Computed values

- Sr3CaY2O6 in Cm: HISS volume of the unit cell 362.2 Å³, number of formula units Z 2
- orthorhombic Ba$_5$CaSr$_3$Mg$_3$ in Cmm2, #35: r2SCAN volume of the unit cell 1193 Å³, number of atoms in the cell 24
- cubic LiMg$_2$Pt in Fm$\bar{3}$m, #225: revPBE volume of the unit cell 271.5 Å³, number of formula units Z 4
- hexagonal ZrAgAl in P$\bar{6}$2m, #189: PBEsol volume of the unit cell 164.8 Å³, number of formula units Z 3
- FeCoNi in P3m1: PBEsol volume of the unit cell 31.88 Å³, number of atoms in the cell 3
- trigonal Fe$_2$Co in P$\bar{3}$m1, #164: r2SCAN volume of the unit cell 68.70 Å³, number of formula units Z 2, volume per atom 11.45 Å³
- tetragonal Nb$_8$Hf in I4/mmm, #139: GFN1-xTB (tight binding) volume of the unit cell (18 atoms) 358.7 Å³
- Ta4Se3S3 in Pm: HISS+SOC volume of the unit cell 187.9 Å³, number of formula units Z 1
- cubic SrSnO3 in Pm-3m: optB88-vdW volume of the unit cell 69.71 Å³, number of atoms in the cell 5
- cubic GeP$_2$ in Pa$\bar{3}$, #205: PBEsol volume of the unit cell 208.7 Å³, number of atoms in the cell 12, volume per atom 17.39 Å³
- tetragonal ZrZnSn$_2$ in P4/mmm, #123: r2SCAN+SOC volume of the unit cell (Z = 1) 84.32 Å³, volume per atom 21.08 Å³
- trigonal GaAl$_2$As$_3$ in P3m1, #156: PBEsol+D3(BJ) volume of the unit cell 134.2 Å³, number of formula units Z 1
- Sn3WO6 in C2/c: r2SCAN+rVV10 volume of the unit cell (Z = 8) 1299 Å³
- monoclinic Sr$_2$PdPtH$_8$ in C2/m, #12: PET-MAD-S 1.6 (machine-learned potential) volume of the unit cell 293.9 Å³, number of atoms in the cell 24
- tetragonal RbCs$_2$TeH in P4/mmm, #123: MACE-MPA-0 (machine-learned potential) volume of the unit cell (Z = 1) 198.4 Å³
- Ni2GaBi in Pmn21: PBE volume of the unit cell 130.6 Å³, number of formula units Z 2
- AsSeCl in C2/m: HSE06+D3(BJ) volume of the unit cell (12 atoms) 283.3 Å³, volume per atom 23.61 Å³
- tetragonal Sr$_2$InBi$_5$ in I4/mmm, #139: vdW-DF2 volume of the unit cell (16 atoms) 589.6 Å³
- orthorhombic AgPt$_2$AsO$_4$ in Immm, #71: PBEsol volume of the unit cell 199.7 Å³, number of atoms in the cell 16
- monoclinic Mg(ClO$_4$)$_2$ in C2/m, #12: r2SCAN volume of the unit cell 305.4 Å³, number of formula units Z 2
- tetragonal Na$_2$Ti$_2$As$_2$O in I4/mmm, #139: LDA volume of the unit cell (Z = 2) 236.6 Å³
- hexagonal MoSnSe$_4$ in P$\bar{6}$m2, #187: PBE+D3(BJ) volume of the unit cell (Z = 1) 133.2 Å³
- alpha-Co$_2$Si: PET-OMATPES (a learned potential that was trained on r2SCAN), at its own relaxed structure and not DFT's volume of the unit cell (Z = 4) 125.3 Å³
- hexagonal GeO$_2$: r2SCAN volume of the unit cell 122.7 Å³, number of atoms in the cell 9
- zinc blende SiGe in F$\bar{4}$3m, #216: GFN1-xTB (tight binding) volume of the unit cell 185.1 Å³, number of formula units Z 4, volume per atom 23.14 Å³
- NiThS2 in P21/c: r2SCANh volume of the unit cell (16 atoms) 303.2 Å³
- orthorhombic LiC in Immm, #71: CHGNet 0.3.0+D3(BJ) (machine-learned potential) volume of the unit cell (8 atoms) 93.86 Å³, volume per atom 11.73 Å³
- monoclinic Bi$_4$Se$_5$ in C2/m, #12: r2SCAN+rVV10 volume of the unit cell 531.4 Å³, number of atoms in the cell 18
- hexagonal TiNb$_3$S$_6$ in P6$_3$/mcm, #193: r2SCAN+rVV10 volume of the unit cell 358.6 Å³, number of formula units Z 2, volume per atom 17.93 Å³
- HZnOF in Pnma: PBEsol volume of the unit cell (Z = 4) 149.7 Å³, volume per atom 9.357 Å³
- tetragonal Pb$_2$TeSe in P4/mmm, #123: r2SCAN+rVV10 volume of the unit cell (4 atoms) 126.7 Å³, volume per atom 31.67 Å³
- tetragonal SrYbH$_2$Cl$_2$ in P4mm, #99: r2SCAN volume of the unit cell 107.0 Å³, number of atoms in the cell 6, volume per atom 17.83 Å³